Computed values

Mo2O3 (R-3c), temperature: 300, mass of: O, mass: 48.0; Boltzmann equation in r2SCAN+U, with O's mass set to 48 (remark: without scattering by spins); r2SCAN+U Boltzmann-transport lattice thermal conductivity κ_lat at 300 K, averaged over x, y and z, with the mass of one element artificially changed 23.32 W/(m·K); largest principal value of the r2SCAN+U BTE lattice thermal conductivity tensor at 300 K after mass substitution on one element 32.59 W/(m·K); smallest principal value of the lattice thermal conductivity tensor at 300 K from the Boltzmann transport equation with r²SCAN+U and a modified mass for one element 18.69 W/(m·K); κL,max/κL,min at 300 K with the mass of one element modified (r²SCAN+U, BTE) 1.74; directionally averaged lattice thermal conductivity of the isotopically pure crystal at 300 K from the Boltzmann transport equation using r²SCAN+U, with an altered atomic mass for one element 24.12 W/(m·K); κ_lat(300 K) along the a axis from the BTE with r2SCAN+U force constants and mass substitution on one element 18.69 W/(m·K)